DFT results

We ran DFT-r2SCAN on W₂Ba₄SO₇ in C2/m and found that its electronic DOS in a window of about ±0.4 eV centered on the Fermi energy is 0.319 states/eV per atom. We ran DFT-HSE06 on NaCl-type InTe and found that its electronic DOS in a window of about ±0.4 eV centered on the Fermi energy is 0.358 states/eV per atom. When NpNi2Si2 in I4/mmm (+2.25% biaxial strain in the (110) plane, other dimensions held) is calculated with mBEEF, the electronic DOS in a window of about ±0.4 eV centered on the Fermi energy is 0.985 states/eV per atom, the spin polarization ratio near the Fermi energy is -8.07 % and the maximum local spin moment is 3.478 Bohr magnetons. When Pd incorporated on the Co sublattice (next to 10 Co and 2 Fe) in Co₅Fe in P6̄2m (1 in every 30 substituted) is calculated with DFT-PBEsol, the electronic DOS in a window of about ±0.4 eV centered on the Fermi energy is 1.226 states/eV per atom, the spin polarization ratio near the Fermi energy is -33.76 %, the net spin magnetization integrated over the cell is 60.74 Bohr magnetons and the maximum local spin moment is 2.473 Bohr magnetons. When Zn₂Fe in I4₁/amd is calculated with DFT-r2SCAN, the electronic DOS in a window of about ±0.4 eV centered on the Fermi energy is 0.383 states/eV per atom, the spin polarization ratio near the Fermi energy is -31.15 %, the G_H is 52.20 GPa, the VRH Young's modulus is 137.1 GPa, the stiffness matrix element C11 is 167.5 GPa and the stiffness matrix element C12 is 85.63 GPa. We ran DFT (LDA) on AlBNSb in P3m1 and found that its electronic DOS in a window of about ±0.4 eV centered on the Fermi energy is 0.160 states/eV per atom. We ran rVV10 on W₃Ta₂S₁₀ in Cm and found that its electronic DOS in a window of about ±0.4 eV centered on the Fermi energy is 0.355 states/eV per atom. We ran DFT-r2SCAN on FeIr2Zn in R-3m (spins parallel) and found that its electronic DOS in a window of about ±0.4 eV centered on the Fermi energy is 0.632 states/eV per atom, its spin polarization ratio near the Fermi energy is -20.24 % and its maximum local spin moment is 3.156 Bohr magnetons. We ran DFT-PBEsol on a neutral Te antisite on the Pd site (site 1 of 2) in AuPd₃Te₈ in C2/m (supercell size: 36 atoms) and found that its electronic DOS in a window of about ±0.4 eV centered on the Fermi energy is 0.482 states/eV per atom. We ran DFT-PBEsol on Pb₂Ni₂Np in I4/mmm and found that its electronic DOS in a window of about ±0.4 eV centered on the Fermi energy is 2.116 states/eV per atom and its maximum local spin moment is 3.971 Bohr magnetons. When AgY₂F₈ in C2/m is calculated with DFT (LDA), the electronic DOS in a window of about ±0.4 eV centered on the Fermi energy is 0.226 states/eV per atom. When a neutral Al interstitial in ZrTa3Al2C2 in P3m1 (32-atom cell) is calculated with DFT-r2SCAN, the electronic DOS in a window of about ±0.4 eV centered on the Fermi energy is 0.285 states/eV per atom.